DFT results

r2SCAN+D3(BJ) predicts that Zr2WS4Se2 [P-6m2, No. 187] has a conventional cell volume (9 atoms) of 200.7 Å³.
revPBE+D3 predicts that SnTl2S3 [C2/m, No. 12] (remark: D3 may have made this false) has a conventional cell volume (24 atoms) of 693.1 Å³.
DFT (r2SCAN) predicts that Sc27GeN24 [P4/mmm, No. 123] has a conventional cell volume (52 atoms) of 632.8 Å³.
SevenNet-l3i5 (machine-learned potential) gives Pt2Ni2Ti [C2/m, No. 12] a conventional cell volume of 137.4 Å³ and a number of formula units Z of 2.
r2SCAN+rVV10 gives Y30CsN30 [C2/m, No. 12] a conventional cell volume (122 atoms) of 1839 Å³ and a volume per atom of 15.07 Å³.
DFT (r2SCAN) predicts that Os2La2I [P6_3/mmc, No. 194] has a conventional cell volume of 292.3 Å³ and a number of formula units Z of 2.
PET-MAD-S 1.6 (machine-learned potential) gives In3Ga2P5 [I-4m2] a conventional cell volume of 468.5 Å³ and a number of atoms in the cell of 20.
DFT-PBE gives Cd5S3Te2 [I-4m2] a conventional cell volume of 596.7 Å³ and a number of atoms in the cell of 20.
DFT-PBEsol gives WTiTaC3 [I4mm, No. 107] a conventional cell volume of 124.7 Å³ and a number of formula units Z of 2.
DFT (r2SCAN) gives GaInAsP [P-4m2, No. 115] a conventional cell volume of 193.4 Å³ and a number of atoms in the cell of 8.
DFT (r2SCAN) predicts that FeMn2Nb3 [P4/mmm, No. 123] has a conventional cell volume of 85.86 Å³, a number of atoms in the cell of 6 and a volume per atom of 14.31 Å³.
PET-MAD-S 1.6 (machine-learned potential) predicts that VNbCSn [P-3m1, No. 164] has a conventional cell volume (Z = 2) of 117.5 Å³ and a volume per atom of 14.69 Å³.
DFT (r2SCAN) gives orthorhombic ZnGeN2 [Pna21] a conventional cell volume of 181.6 Å³, a number of formula units Z of 4 and a volume per atom of 11.35 Å³.
SevenNet-0 (machine-learned potential) gives K3CsP2O6F2 [Pmn2_1, No. 31] a conventional cell volume of 524.7 Å³, a number of formula units Z of 2 and a volume per atom of 18.74 Å³.
SevenNet-l3i5 (machine-learned potential) predicts that Ga2Si2O7 [P21/c] has a conventional cell volume of 250.4 Å³, a number of atoms in the cell of 22 and a volume per atom of 11.38 Å³.
PET-OMat-S (machine-learned potential) gives CoRh2Cr [I4/mmm, No. 139] a conventional cell volume of 103.0 Å³, a number of atoms in the cell of 8 and a volume per atom of 12.87 Å³.
AM05 predicts that L10 iron platinum [P4/mmm, No. 123] has a conventional cell volume (2 atoms) of 26.65 Å³ and a volume per atom of 13.32 Å³.
r2SCAN+rVV10 predicts that LaSr2BaSe4 [P2/m, No. 10] has a conventional cell volume of 247.0 Å³ and a number of formula units Z of 1.
PET-OMAD-S (machine-learned potential) predicts that TaNi2 [I4/mmm] has a conventional cell volume (Z = 2) of 76.61 Å³.
DFT (r2SCAN) predicts that Ga2Au2Pd3 [C2/m, No. 12] has a conventional cell volume of 224.8 Å³, a number of formula units Z of 2 and a volume per atom of 16.06 Å³.
r2SCAN+rVV10 gives CH7NO [Pbca, No. 61] a conventional cell volume (Z = 8) of 590.4 Å³.
hybrid DFT (HSE06) gives Nb2Ta2AsSb3 [Pmm2, No. 25] a conventional cell volume of 159.8 Å³, a number of formula units Z of 1 and a volume per atom of 19.98 Å³.
PET-OMat-S (machine-learned potential) predicts that VLi2Se2 [I222, No. 23] has a conventional cell volume (Z = 4) of 414.6 Å³ and a volume per atom of 20.73 Å³.
SevenNet-l3i5 (machine-learned potential) gives PbZnS2 [P4/mmm, No. 123] a conventional cell volume (4 atoms) of 89.38 Å³ and a volume per atom of 22.34 Å³.